Simulation summary

* Heusler ScCu2In (Fm-3m), (100) surface, ending in 2 Cu over ScIn: r2SCAN work function 4.3 eV
* Hg2STe (#156): r2SCAN density 7.603 g/cm³, mean distance to the nearest neighbour 2.661 Å, lattice constant a 4.423 Å, lattice constant c 14.46 Å, mean distance from the Hg site to its 4 nearest neighbours 2.715 Å
* BaSi2O5 (Pnma), As on Si's site: r²SCAN with HSE06 band edges zero phonon line (hole capture at charge -1) 3.54 eV, relaxation energy (hole capture at charge -1) 1.57 eV, mean phonon energy (hole capture at charge -1) 54 meV, lower bound on the Huang Rhys factor (hole capture at charge -1) 29.1, classical barrier to nonradiative capture (hole capture at charge -1) 0.62 eV, emission peak if radiative (hole capture at charge -1) 1.97 eV
* lithiowodginite (Ta3LiO8): r2SCAN formation energy -3.0 eV/atom
* Cr7Re6 (R-3m): PBEsol magnetic moment 0.0 μB/atom
* InGaBi (I4mm): r²SCAN+rVV10 permittivity at 633 nm (ε1) -32, permittivity at 633 nm (ε2) 35
* K2CsBr3 (#71), at 2 GPa: rev-vdW-DF2 volume 36 Å³/atom
* Mg4GeSe4S (#8): PET-OMAD-S (machine-learned potential) volume 20 Å³/atom
* cubic indium phosphide (#216), (110)-plane biaxial strain: -1%: Vashishta (force field) lowest optical phonon at the zone centre (negative if imaginary) 327.1 cm⁻¹
* NpRbSbO6 (#74): r2SCAN sizes of spin moments (with spin-orbit coupling, Np) 0.94 μB
* Ag2RbBr2Cl (#11): r²SCAN+rVV10 field gradient Vzz (Rb) 1.70 ×10²¹ V/m², field gradient's asymmetry (Rb) 0.86, quadrupole coupling size (Rb) 5.48 MHz, highest NQR line (Rb) 3.06 MHz, field gradient Vzz (Ag) 4.73 ×10²¹ V/m², field gradient's asymmetry (Ag) 0.61
* Ca2RbCs2F7 (#139): r2SCAN nearest neighbours (Ca–F) 2.23 Å, nearest neighbours (Cs–F) 2.97 Å, nearest neighbours (Rb–F) 3.12 Å
* Ba2IrAu3Sn4 (P-4m2), 193Ir Mössbauer spectrum: r2SCAN isomer shift against Ir metal (Ir) -0.45 mm/s
* PrKSeS (#160): HSE06 (remark: 4f levels left out) calculated band gap 2.8 eV
* In2BiSe4 (#126): r²SCAN+rVV10 mean on site force constant (Bi) 83 N/m, mean on site force constant (In) 140 N/m, mean on site force constant (Se) 103 N/m
* SrPbPBr (#160): rVV10 calculated band gap 1.4 eV
* MnGa2Se2S2 (P1): r2SCAN bulk over shear modulus 1.83, longitudinal sound speed 4.14 km/s, transverse sound speed 2.32 km/s, mean sound speed 2.59 km/s, Debye temperature 269 K, minimum lattice thermal conductivity 0.60 W/(m K)
* Ti8BaO16 (#2): r²SCAN+U energy above hull 3 meV/atom, density 4.19 g/cm³
* CuPt-ordered In2AsP: r²SCAN+rVV10 bulk modulus 65 GPa
* RhCoTi2As2 (#6): r2SCAN bulk modulus 172 GPa
* Ni2TaMg (#123): r2SCAN interband ε2 (0.5 eV) 63, interband ε2 (0.75 eV) 50, interband ε2 (1 eV) 34, interband ε2 (1.25 eV) 25, interband ε2 (1.5 eV) 20, interband ε2 (2 eV) 14
* IGZO (InGaZnO4) (#10), pair made of the O vacancy and a Hf-for-In substitution (VO–HfIn), long-range-ordered alloy: PBE0 binding energy (positive if they attract) (Hf_In(+1) + v_O(+2) → Hf_In–v_O(+3)) -0.44 eV, binding energy (positive if they attract) (Hf_In(+1) + v_O(0) → Hf_In–v_O(+1)) -0.34 eV
* VRh3(111) [Pm-3m]/Cu3Sn(100) [Pmmn]: r²SCAN+rVV10 work of separation 3.96 J/m², shortest distance across 2.63 Å, contact potential 0.244 eV
* NASICON-type lithium iron(III) phosphate: r²SCAN+U energy above hull 6 meV/atom, density 3.07 g/cm³